First-principles data

In3GaSe4 (R3m), +3% biaxial strain in the (0001) plane by PET-OMAD-S+D3(BJ) (machine-learned potential) => lowest optical phonon at the zone centre (negative if imaginary) 24.68 cm⁻¹
ErSb/GaAs(001) interface by r2SCAN with HSE06 band edges (remark: this method failed a lab check: a barrier's change between two contacts on one III–V crystal; this method failed a lab check: a barrier's change between two nitrides or other such compounds on Si or Ge; 4f levels left out) => electron barrier 0.228 eV, hole barrier 0.997 eV
InGaZnO<sub>4</sub> glass, Ga-site Ni (Ni<sub>Ga</sub>), site-averaged by HSE06 (remark: this method failed its lab check; a learned potential made the glass) => transition level above valence band (0/-1) 1.64 eV, transition level below conduction band (0/-1) 1.05 eV
Sn6SbAs2Te3 (C2/m) by r2SCAN+rVV10 => absorption of a small sphere in water (400 to 700 nm) 7.9 μm²/μm³, absorption of a small sphere in water (700 to 1350 nm) 3.2 μm²/μm³
MgHgO2 (R-3m), at 300 K by r2SCAN => lattice thermal conductivity (a) 18 W/(m K), lattice thermal conductivity (b) 18 W/(m K), lattice thermal conductivity (c) 29 W/(m K)
MoSi2-type Au2Al (I4/mmm), -1% biaxial strain in the (001) plane by MACE-MPA-0 (machine-learned potential) => energy relative to the unstrained cell 0.802 meV/atom, mean in-plane stress, positive in tension -0.740 GPa
Rb2Hg2UBr6 (C2/m) by r2SCAN+rVV10 => net magnetic moment 0.0 μB/atom
Hf2NbC3 (P-3m1), ε_[0001] = +0.8%, uniaxial by HSE06 => lowest optical phonon at the zone centre (negative if imaginary) 118.1 cm⁻¹
La2NiCoO6 (R-3) by r2SCAN+U => rms displacement at 298 K (O, c) 0.094 Å, rms displacement at 298 K (O, perpendicular to c) 0.086 Å
Zn2OS (I-42d) by r2SCAN => rms displacement along one axis at 0 K (Zn) 0.045 Å, rms displacement along one axis at 0 K (O) 0.054 Å, rms displacement along one axis at 0 K (S) 0.048 Å
Rb2LaPuSe4 (P2/m) by r2SCAN+rVV10 => net magnetic moment 0.6 μB/atom
MnV4Se8 (F-43m) by r2SCAN => Curie temperature 538 K, mean field temperature 1110 K, Curie Weiss temperature 596 K, magnon bandwidth 494 meV, spin wave stiffness 394 meV Å², exchange stiffness 6.3 pJ/m
NaNpVCl6 (P-31c) by r2SCAN+U => quadrupole coupling size (V) 0.574 MHz, highest NQR line (V) 0.123 MHz, field gradient Vzz (Cl) -6.12 ×10²¹ V/m², field gradient's asymmetry (Cl) 0.72, quadrupole coupling size (Cl) 12.1 MHz, highest NQR line (Cl) 6.54 MHz
Mg2Pd9Au (P4/mmm) by r2SCAN (remark: metallic, and in good metals electrons carry most of the heat) => bulk over shear modulus 3.34, longitudinal sound speed 4.46 km/s, transverse sound speed 2.06 km/s, mean sound speed 2.32 km/s, Debye temperature 279 K, minimum lattice thermal conductivity 0.78 W/(m K)
Zn2O(CN2) (C2/c) by r2SCAN+rVV10 => density 4.28 g/cm³, energy above competing phases 34 meV/atom, cohesive energy 4.55 eV/atom
Li3Mg2NbO6 (Fddd) by r2SCAN => mean Bader basin volume (Li) 2.9 Å³, mean Bader basin volume (Mg) 4.5 Å³, mean Bader basin volume (Nb) 8.7 Å³, mean Bader basin volume (O) 14.1 Å³